Calculated properties

DFT (r2SCAN) predicts that Sc5Mg2Ir2Au (P4/mbm) has a reflectivity at 450 nm of 46 %, a reflectivity at 550 nm of 53 %, a reflectivity at 633 nm of 57 % and a reflectivity at 650 nm of 58 %.

DFT (r2SCAN) gives Co5In6 (Immm) a bulk resistivity times mean free path along the axis where the product is largest of 27.8 ×10⁻¹⁶ Ω m².

DFT (r2SCAN) gives SnGa4Au3Ba2 (P-4m2, no. 115) a volume per atom of 23.4 Å^3/atom.

r²SCAN+rVV10 gives tetragonal Zr5Te4(110) on a trigonal CaI2(0001) substrate a shortest distance across the interface of 3.62 Å and a dipole-induced potential shift at the interface of 0.31 eV.

optB88-vdW predicts that SnCuIn2 (Fm-3m, no. 225) (at p = 4 GPa) has an electronic DOS in a window of about ±0.2 eV centered on the Fermi energy of 0.525 states/eV per atom.

r²SCAN+rVV10 with HSE06 band edges predicts that orthorhombic Ru2Si(001) on orthorhombic CaNb2O4(010) (remark: this method failed a lab check: a barrier's change between two metals on one substrate) has an n-type Schottky barrier of 2.06 eV and a p-type Schottky barrier of 0.0294 eV.

r²SCAN with hybrid band edges gives amorphous Hf0.7La0.3O1.59N0.18 on GaN (remark: a learned potential made the glass; this method failed a lab check: barrier for electrons) a conduction-band edge of the insulator above that of the semiconductor of 1.736 eV.

DFT (r2SCAN) predicts that FeNi2S4 (Fd-3m, no. 227) has an unscreened Drude plasma frequency ħω_p of 2.23 eV, a lowest plasmon energy ħω_pl of 21.28 eV, a solar absorptance of an opaque sample of 54 %, a light transmittance τ_v of a 10 nm layer of 25 % and an average interband ε₂ between 800 and 2500 nm of 13.

r²SCAN+rVV10 shifted to the HSE06 gap predicts that CuAu-ordered Ga2SbAs (P-4m2, no. 115) has a computed absorption onset relative to the band gap of 0.10 eV, an E_onset (direct absorption, α = 10/μm) of 2.06 eV, an optical absorption coefficient for vertical transitions at a wavelength of 589 nm of 12 per μm and an ideal solar cell efficiency η (thickness L = 0.5 μm, direct absorption) of 20.0 %.

r²SCAN+rVV10 gives Cu2HgGeTe2Se2 (C2) a volume per atom of 25.4 Å^3/atom.

HISS gives NiGe (P4/nmm, no. 129) a lowest optical-branch frequency at the BZ center (negative for an imaginary mode) of 129.1 1/cm.

DFT (r2SCAN) gives InIrSr2 (Amm2, no. 38) a density of states at the Fermi level of 0.47 per eV per atom.

DFT (r2SCAN) gives Ga2ZnCo2 (P4/mbm, no. 127) a volume per atom of 12.9 Å^3/atom.

r²SCAN with spin–orbit coupling gives SnSe2 (R-3m, no. 166) (remark: The undoped crystal's own electrons and holes change the coefficient by 10 μV/K or more up to 10¹⁹ per cm³ at 600 K and up to 10²⁰ at 900 K, and the second set's often at heavier doping and lower temperature too. Those values, of which some even have their sign reversed, hang on the gap, and on giving electrons and holes the same relaxation time. r2SCAN usually makes a gap too narrow. HSE06 gives these bands a gap of 0.95 eV) a Seebeck coefficient α at room temperature without doping of -382 μV/K, a Seebeck coefficient α at 600 K without doping of -202 μV/K and a Seebeck coefficient α at 900 K without doping of -150 μV/K.

PBE0 gives Ti on Hf's site next to Y on Zr's site in HfZrO4 (Pc) (an ordered alloy) (remark: the host may rearrange around Ti_Hf–Y_Zr(+1)) a (+/0) donor level above the valence band of 1.01 eV.

MACE-MPA-0 (machine-learned potential) gives In3GaP3Bi (Cm, no. 8) (remark: without LO-TO splitting) an ω_max(Γ) of 309 1/cm.

DFT (r2SCAN) predicts that Sc5CCl8 (C2/m, no. 12) has an interband imaginary permittivity ε″ at 0.5 eV of 4.5, an interband imaginary permittivity ε″ at 0.75 eV of 5.0, an interband imaginary permittivity ε″ at 1 eV of 3.0, an interband imaginary permittivity ε″ at 1.25 eV of 1.7, an interband imaginary permittivity ε″ at 1.5 eV of 0.70 and an interband imaginary permittivity ε″ at 2 eV of 3.9.

DFT (r2SCAN) gives Hf3ZrO (C2/m) a ρ of 11.54 g/cm3, an energy relative to the most stable decomposition products of 23 meV per atom, an energy of cohesion of 6.70 eV/atom and a total density of states (TDOS) at E_F of 0.48 per eV per atom.

DFT (PBEsol) predicts that GeSi10C (P3m1, no. 156) has a volume per atom of 18.6 Å^3/atom.

r²SCAN+rVV10 gives BiNa2Cs4As (P-6m2, no. 187) a Cs 5p PDOS per atom integrated over occupied states of 6.0, a centre of gravity of the occupied Cs 5p states with respect to the top of the valence band of -9.68 eV, a Bi 6s PDOS per atom integrated over occupied states of 1.8, a centre of gravity of the occupied Bi 6s states with respect to the top of the valence band of -8.94 eV, a Bi 6p PDOS per atom integrated over occupied states of 4.7 and a centre of gravity of the occupied Bi 6p states with respect to the top of the valence band of -0.37 eV.

OFR2 gives MoOs3 (Pmmn) (+1.5% biaxial strain in the (100) plane, other dimensions held) an electronic DOS in a window of about ±0.2 eV centered on the Fermi energy of 0.803 states/eV per atom.

r²SCAN+rVV10 gives In2SrAsP (Pnma, no. 62) a volume per atom of 27.1 Å^3/atom.

r²SCAN with HSE06 band edges gives a crystalline HfSc gate electrode on amorphous Al2O3, with 7 O/nm² at the interface (remark: a learned potential made the glass; doubtful) a p-type Schottky barrier of 5.049 eV.

HSE06 with spin–orbit coupling predicts that holes in CdZnTeSe (Cc) has a highest power factor normalised by the relaxation time at room temperature with a Seebeck coefficient of magnitude no less than 100 microvolts per K of 5.4 ×10¹⁰ W/(m K² s).